Calculated properties

Calculations on Nd₃Sb₅O₁₂ (#217) with r2SCAN yield a phonon contribution to the Helmholtz free energy (T = 50 K) of 55 meV per atom, a phonon contribution to the Helmholtz free energy (T = 100 K) of 53 meV per atom, a phonon contribution to the Helmholtz free energy (T = 200 K) of 40 meV per atom, a phonon contribution to the Helmholtz free energy (T = 298 K) of 19 meV per atom, a phonon contribution to the Helmholtz free energy (T = 600 K) of -84 meV per atom and a phonon contribution to the Helmholtz free energy (T = 1000 K) of -278 meV per atom.